formula	space group	theory	remark	result
AlZn2SbS2	#36	r2SCAN	-	total spin moment 0.00 μB/formula unit
Ru2CaSrO6	#121	r2SCAN	another spin order may be lower	total moment μ_tot 4.01 μB per formula unit
Mn2NiPbO6	#148	r²SCANh	the magnetic order is undecided	total spin moment 0.00 μB/formula unit
InCoRh2	#139	PBEsol	another spin order may be lower	magnetic moment per formula unit 2.61 μB
Gd5Ni9As4P3	P-6	PBE+U	another spin order may be lower	net magnetic moment 35.3 μB per formula unit
AlGeSe	R-3m	r2SCAN	-	total spin moment 0.00 μB/formula unit
RuFeV4	#123	r2SCAN	-	total spin moment per formula unit 0.33 μB
LaSeS	#14	r2SCAN	-	total spin moment 0.00 μB/formula unit
NiMgBr4	#166	r²SCAN+rVV10	the magnetic order is undecided	magnetic moment per formula unit 2.00 μB
K2Te3O7	#2	r2SCAN	-	magnetic moment 0.00 μB/formula unit
BiMnRaSb	#139	r2SCAN	-	net moment per formula unit 0.00 μB
ZnCdSi2P4	#82	r²SCANh	-	magnetic moment 0.00 μB/formula unit
Pt2MnTi	#123	r2SCAN	-	net magnetic moment 2.91 μB/formula unit
Co2RuSb4	P21/c	r²SCAN+rVV10	-	magnetic moment 0.00 μB per formula unit
Sn2Cs2Te3	#199	r2SCAN	-	total spin moment per formula unit 0.00 μB
AgPd3Zr6Hf2	#123	r2SCAN	-	net moment per formula unit 0.00 μB